The (211̄) facet of Ti₄Sn [P2₁/m] was studied in r²SCAN, where its WF equals 4.11 eV.
The (100) surface of Nb3Te [Pm-3n] (ending in Nb2Te over Nb) was studied in r²SCAN, where its WF equals 3.78 eV.
Within PBEsol, the (101) facet of Sc₂TiIr₅B₂ [P4/mbm] is found to have a WF of 3.79 eV.
Within optPBE-vdW, Cl incorporated on the Se sublattice (ClSe) in a sheet of PtSe₂ (platinum(IV) selenide) (with 12.5% chlorine) (remark: doubtful) is found to have a WF of 4.92 eV.
Within r²SCAN, the (10-10) surface of FeNb4S8 [P63/mmc] (ending in half a plane of Nb over 2 S, 2 S, FeNb2, 2 S, 2 S, 2 Nb and 2 S) is found to have a WF of 4.20 eV.
Within r²SCAN, the (103) facet of AuSn₄ [I4₁/a] (outermost layer AuSn, subsurface Sn) is found to have a WF of 4.28 eV.
Within r²SCAN, the (100) facet of L12 Fe₃Pt [Pm3̄m] (outermost layer 2 Fe, subsurface FePt) is found to have a WF of 4.44 eV.
The (101) facet of Fe₆CoSi [P4/mmm] (outermost layer a half layer of Fe, subsurface 2 Fe and 2 Fe) was studied in r²SCAN, where its WF equals 4.02 eV.
Within r²SCAN, the (100) surface of PuB6 [Pm-3m] (ending in Pu over B) is found to have a WF of 2.61 eV.
Within r²SCAN, the (101̄1) facet of Ca₃Ag₂Al₇ [R3̄m] (outermost layer Al, subsurface Ca) is found to have a WF of 3.41 eV.
The (101̄0) facet of Pd₂₅Ge₉ [P3̄] (outermost layer Pd, subsurface Pd and Pd₄Ge₃) was studied in r²SCAN, where its WF equals 4.72 eV.
The (101̄1) facet of TiAs (titanium monoarsenide) [P6₃/mmc] (outermost layer Ti, subsurface As) was studied in r²SCAN, where its WF equals 3.43 eV.
Within r2SCAN+rVV10, the (11-20) surface of Ta2MoN3 [P-6m2] (7.3 Å film) is found to have a WF of 4.65 eV.
The (100) surface of CaAlSi [I41md] (6.3 Å film) was studied in r²SCAN, where its WF equals 3.77 eV.
The (001) facet of NdCoOsSi₂ [I4̄m2] (spin-unpolarized) was studied in r²SCAN, where its WF equals 2.11 eV.
The (112̄0) facet of Zr₂InN [R3̄m] (thickness t = 9.8 Å) was studied in HSE12s, where its WF equals 3.30 eV.